| crystal | symmetry | system | method | surface electron affinity [eV] |
|---|---|---|---|---|
| GaAl4P2Sb3 | Cm | (010) surface, 8.3 Å film | rev-vdW-DF2 | 4.3 |
| CdSnAsSb (010) surface | Cc, #9 | 13.4 Å thick film | r2SCAN+D3(BJ)-ATM | 4.3 |
| CaAlSiH | P3m1 | (10-10) surface, ending in Ca over Si, from the bulk band edges | r²SCAN | 1.9 |
| MgGaVO4 | Imma | (101) surface, ending in half a plane of O over Ga, from the bulk band edges | HSE06 | 3.8 |
| Cd$_4$Te$_3$Se (010) surface | Pmm2, #25 | terminated by CdTe over CdTe and CdSe, from the bulk band edges | HSE06 | 4.3 |
| BaNb$_4$O$_{11}$ (10$\bar{1}$2) surface | P6$_3$22, #182 | terminated by O over O and 2 Nb, from the bulk band edges | r²SCAN | 3.5 |
| Ce$_3$AlTiS$_7$ (10$\bar{1}$1) surface | P6$_3$, #173 | terminated by half a layer of S over half a layer of S and Ti, from the bulk band edges | r²SCAN | 4.4 |
| monoclinic CaSi$_2$O$_5$ (10$\bar{1}$) surface | - | terminated by half a layer of SiO$_2$ over O, from the bulk band edges | r²SCAN | 1.2 |